DFT results

Bi2O2Se in I4/mmm was studied in WC, where its conventional cell volume equals 182.6 Å³ and its number of atoms in the cell equals 10.
Within DFT (PBEsol), Y6WO12 in R-3 is found to have a conventional cell volume (hexagonal axes, 57 atoms) of 756.3 Å³ and a volume per atom of 13.27 Å³.
Rb4NaPu3O8 in R-3m was studied in DFT (r2SCAN), where its conventional cell volume (hexagonal axes, 48 atoms) equals 853.9 Å³ and its volume per atom equals 17.79 Å³.
Ga₃AlN₄ in Pmm2 was studied in PET-OMat-S (machine-learned potential), where its conventional cell volume equals 91.75 Å³ and its number of formula units Z equals 1.